Simulation summary

When YFe2B2C in I4/mmm is calculated with r2SCAN meta-GGA, the maximum sphere-projected spin moment is 2.37 μB.

We ran r2SCAN meta-GGA on GdCaO$_{2}$ in R-3m, no. 166 and found that its maximum sphere-projected spin moment is 6.96 μB.